First-principles data

Formula & Symmetry & Theory & Result \\
\hline
CsCl-type HoHg (110) with an orthorhombic Cu$_2$SnTe$_3$ (010) overlayer, lattice match 2 & - & r2SCAN+rVV10 & work of separation 1.43 J/m²; shortest distance across 2.64 Å; contact potential 0.901 eV \\
ScNiRhIn & F-43m & r2SCAN & states at the Fermi level per eV per atom of its element (Sc 3d) 0.50; states at the Fermi level per eV per atom of its element (Ni 3d) 0.98; states at the Fermi level per eV per atom of its element (Rh 4d) 0.70; states at the Fermi level per eV per atom of its element (In 5s) 0.036; states at the Fermi level per eV per atom of its element (In 5p) 0.48 \\